At the PBEsol+DMFT level, Nb2RuCo3 (R-3m, #166) shows a Sommerfeld constant of 32.124 mJ/(mol K²).
According to PBEsol+DMFT, FeCo4Sn5 (P4/mmm, #123) (on the lattice of FeCo4Al5) has a Sommerfeld constant of 17.91 mJ/(mol K²).
According to PBEsol+DMFT, Mo2V2STe7 (P3m1, #156) (+0.5% uniaxial strain along [0001]) has a Sommerfeld constant of 47.63 mJ/(mol K²).
At the PBEsol+DMFT level, HfV2WN2 (P4mm, #99) shows a Sommerfeld constant of 10.212 mJ/(mol K²).
At the PBEsol+DMFT level, V3PdN (Pm-3m) shows a Sommerfeld constant of 16.855 mJ/(mol K²).
At the PBEsol+DMFT level, TaV2S6 (R-3) shows a Sommerfeld constant of 39.537 mJ/(mol K²).
At the PBEsol+DMFT level, SrPd2AsP3 (Imm2) (-1.6% biaxial strain in the (010) plane) shows a Sommerfeld constant of 2.653 mJ/(mol K²).
According to PBEsol+DMFT, Ta3Os2RuFe3Zn3 (Imm2) has a Sommerfeld constant of 56.21 mJ/(mol K²).